Simulation summary

r2SCAN+rVV10 with HSE06 band edges gives cubic KHgF3(110) on top of orthorhombic Zn2SnO4(100) [spinel (110)] a ΔEv (KHgF3 relative to Zn2SnO4) of 0.37 eV and a ΔEc (KHgF3 relative to Zn2SnO4) of -0.28 eV. DFT (r2SCAN) gives Cu4Te3Se (Pmm2) an average volume per atom of 22.6 Å^3/atom. DFT (r2SCAN) predicts that Pd8In2Bi (P4/mmm) has a Pd 4d contribution to N(EF) in states per eV per Pd atom of 0.17, an In 5s contribution to N(EF) in states per eV per In atom of 0.11, an In 5p contribution to N(EF) in states per eV per In atom of 0.13, a Bi 6s contribution to N(EF) in states per eV per Bi atom of 0.027 and a Bi 6p contribution to N(EF) in states per eV per Bi atom of 0.33. r2SCAN+rVV10 predicts that tetragonal Bi2O2Se(103) on an orthorhombic SiS2(110) substrate has a work of separation of 0.21 J m-2, a smallest cross-interface atomic separation of 2.77 angstrom and an interface dipole of 0.17 eV. DFT (r2SCAN) predicts that Sr3Zn4Si2 (C2/m) (at 3 GPa) has a lattice constant a of 11.40 angstrom, a lattice parameter b of 4.268 angstrom, a lattice constant c of 8.643 angstrom, a crystal density of 4.693 g cm⁻³, a ⟨dNN⟩ of 2.716 angstrom and a smallest first-neighbour distance of silicon of 2.443 angstrom. DFT (r2SCAN) predicts that AgCuSc4 (F-43m, no. 216) has an average volume per atom of 20.5 Å^3/atom. DFT (LDA) predicts that the (10-10) β-sodium azide surface (10.5 Å film) has a surface electron affinity of 2.20 eV. PET-OMAD-S (machine-learned potential) predicts that Al2Ga6P5Sb3 (R3m, no. 160) (+0.8% biaxial strain in the (11-20) plane) has a strain energy Es of 1.184 meV per atom and a mean biaxial stress (tension positive) of 1.014 GPa. r2SCAN+rVV10 gives Y4SbAsTe2 (P2/m, no. 10) an energy width ΔE of the hyperbolic window of 0.00 eV and a ⟨ε2^inter⟩ (800–2500 nm) of 5.2. r2SCAN+rVV10 with HSE06 band edges predicts that Ca vacancy in SrCaTeSe (R3m) (in the growth that favours it most) has a midgap formation energy of 0.93 eV. r2SCAN+rVV10 predicts that BiLa4SbAs2 (P2/m, no. 10) has a N(EF) with SOC of 0.09 per eV per atom. r2SCAN+D3 gives non-crystalline GeSiSbTe (atomic ratio Ge:Si:Sb:Te = 21:13:24:42) (remark: a learned potential made the glass) a formation energy E_f of 0.065 eV per atom. r2SCAN+rVV10 shifted to the HSE06 gap predicts that UCuBr6 (C2, no. 5) has a theoretical absorption onset energy minus bandgap of 0.06 eV, a photon energy hν at the 10 per micron onset of direct absorption of 1.95 eV, a coefficient of direct absorption for 589 nm light of 18 per μm and a η_max of an ideal 0.5 μm thick solar cell (direct transitions only) of 24.1 %. DFT (r2SCAN) gives the (100) surface of GdAlO3 perovskite (Pnma) (ending in 2 O over Gd, Al2O2, Gd, 2 O, 2 O, Gd and Al2O) a γ_surf of 1.68 J m-2. DFT-PBEsol predicts that In2GaAl3N6 (P31m) has an average volume per atom of 12.2 Å^3/atom. hybrid DFT (HSE06) predicts that NbIrCo (P63/mmc) (+3.6% uniaxial strain along [11-20], other dimensions held) has a lowest zone-centre optic mode frequency (negative when imaginary) of 91.78 1/cm. r2SCAN with HSE06 band edges predicts that a Se-on-Al antisite defect in chalcopyrite silver aluminum diselenide (in the growth that favours it most) has a midgap formation energy of 1.70 eV. HSEsol gives barium diazide (P2_1/m, no. 11) an E_f of -0.19 eV per atom. In the lab, it shows a formation enthalpy of -22.3 kJ/mol (monoclinic, 298 K). DFT (r2SCAN) predicts that Zr2VMn3 (R-3m) has a V quadrupolar coupling magnitude of 2.96 MHz, a maximum vanadium nuclear quadrupole resonance (NQR) frequency of 0.634 MHz, a Vzz(Mn) of -2.72 ×10²¹ V/m², an EFG asymmetry parameter η at the Mn site of 0.51, a Mn quadrupolar coupling magnitude of 21.7 MHz and a maximum manganese nuclear quadrupole resonance (NQR) frequency of 6.23 MHz. r2SCAN with spin–orbit coupling gives hole carriers in AuMgLaP2 (P3m1, no. 156) (remark: The undoped crystal's own electrons and holes change the coefficient by 10 μV/K or more up to 10¹⁸ per cm³ at 600 K and up to 10¹⁹ at 900 K, and the second set's often at heavier doping and lower temperature too. Those values hang on the gap, and on giving electrons and holes the same relaxation time. r2SCAN usually makes a gap too narrow. HSE06 gives these bands a gap of 0.81 eV) a Seebeck coefficient α for a doping density of 1e+18/cm³ at 900 K of 61 μV K⁻¹, a Seebeck coefficient α for a doping density of 1e+19/cm³ at 900 K of 303 μV K⁻¹, a Seebeck coefficient α for a doping density of 1e+20/cm³ at 900 K of 220 μV K⁻¹ and a Seebeck coefficient α for a doping density of 1e+21/cm³ at 900 K of 81 μV K⁻¹. DFT-PBEsol predicts that SnGa3Co4 (R-3m, no. 166) has a N(E) within ~0.2 eV of EF of 0.470 states/eV per atom, a spin polarization near EF of 30.34 %, a GH of 68.92 GPa, a Young's modulus (Voigt–Reuss–Hill average) of 183.4 GPa, a C11 of 296.5 GPa and a C12 of 134.9 GPa. r2SCAN+rVV10 gives non-crystalline AgTeSe (atomic ratio Ag:Te:Se = 25:66:9) (remark: a learned potential made the glass) a harmonic phonon specific heat at 500 K of 0.209 J/(g K) and a harmonic phonon specific heat at 600 K of 0.210 J/(g K). DFT (r2SCAN) predicts that Pt7Zr (I4/mmm, no. 139) has an optical absorption per unit volume of a small spherical particle in water between 400 and 700 nm of 13 μm²/μm³ and an optical absorption per unit volume of a small spherical particle in water between 700 and 1350 nm of 3.1 μm²/μm³. r2SCAN+rVV10 gives the ZrTe bilayer an out-of-plane interlayer stiffness of 66.2 GPa/nm, a shear-mode force constant per unit area of 39.4 GPa/nm and a vertical distance between the layers' facing surface atoms of 2.89 angstrom. DFT-PBEsol gives the (001) barium indium oxide surface (C2/m, no. 12) (5.9 Å film) a VBM depth below vacuum of 5.10 eV. DFT (r2SCAN) predicts that AlMo2TiC2 (P6_3/mmc, no. 194) has a Mo quadrupolar coupling magnitude of 1.20 MHz, a maximum molybdenum nuclear quadrupole resonance (NQR) frequency of 0.359 MHz, a Vzz(Al) of -4.07 ×10²¹ V/m², an EFG asymmetry parameter η at the Al site of 0.00, an Al quadrupolar coupling magnitude of 14.4 MHz and a maximum aluminum nuclear quadrupole resonance (NQR) frequency of 4.33 MHz. DFT (r2SCAN) predicts that Ga2Rh3Mg (P-3m1, no. 164) has an unscreened Drude plasma frequency ħω_p of 4.74 eV, a lowest bare plasma energy over all polarisations of 3.74 eV, a position of the lowest plasmon resonance of 18.88 eV, a solar absorptance at zero transmittance of 45 %, a visible light transmittance of a 10 nm film of 27 % and an energy width ΔE of the hyperbolic window of 0.00 eV. r2SCAN+rVV10 gives cubic CuI(110) on a cubic MgTe2(110) substrate a work of separation of 0.49 J m-2, a smallest cross-interface atomic separation of 2.46 angstrom and an interface dipole of 0.32 eV. r2SCAN+rVV10 gives BaRu2Sb2 (I4/mmm) a Vzz(Ba) of -10.1 ×10²¹ V/m², an EFG asymmetry parameter η at the Ba site of 0.00, a Ba quadrupolar coupling magnitude of 57.6 MHz, a maximum barium nuclear quadrupole resonance (NQR) frequency of 28.8 MHz, a Vzz(Ru) of 0.81 ×10²¹ V/m² and an EFG asymmetry parameter η at the Ru site of 0.00. DFT (r2SCAN) gives Ga6Fe6Sc (Immm, no. 71) a modulus of rigidity (G) of 72.8 GPa, a tensile modulus of 185 GPa, a Poisson ratio of 0.27, a crystal density of 7.37 g cm⁻³, a bulk modulus −V(∂P/∂V) of 134 GPa and a universal anisotropy index A^U of 0.46. PET-OMAD-S+D3(BJ) (machine-learned potential) predicts that lithium hexachlorohafnate (P-31m, no. 162) has a lowest zone-centre optic mode frequency (negative when imaginary) of 88.74 1/cm. SevenNet-0 (machine-learned potential) gives ditungsten nitride (Pmmn, no. 59) an average volume per atom of 12.3 Å^3/atom.